* CeAu2Ga2 (I4/mmm): r2SCAN+SOC (remark: doubtful; another spin order may be lower) net magnetic moment 0.98 μB per formula unit
* Hf3Ti3Al2 (Pmmm): r2SCAN net magnetic moment 0.00 μB per formula unit
* In3SbTe3 (Cm): r2SCAN+rVV10 net magnetic moment 0.00 μB per formula unit
* stannite-type CZGS: r2SCAN net magnetic moment 0.00 μB per formula unit
* Ti4CrN4 (I4/m): BEEF-vdW (remark: another spin order may be lower) net magnetic moment 0.70 μB per formula unit
* NbBeB (P63/mmc): PBEsol net magnetic moment 0.00 μB per formula unit
* Sr6La2Al5Ta3O24 (R-3m): HSE06 net magnetic moment 0.00 μB per formula unit
* SrPbLaF7 (Imm2): r2SCAN net magnetic moment 0.00 μB per formula unit
* Ru2SbP (Pmn21): r2SCAN net magnetic moment 0.00 μB per formula unit
* NaCd2ScHf2S8 (P2221): r2SCAN+rVV10 net magnetic moment 0.00 μB per formula unit
* Th3N2S2F2 (I4mm): vdW-DF3-opt2 net magnetic moment 0.00 μB per formula unit
* Eu3HgO (Pm-3m): r2SCAN net magnetic moment 22.39 μB per formula unit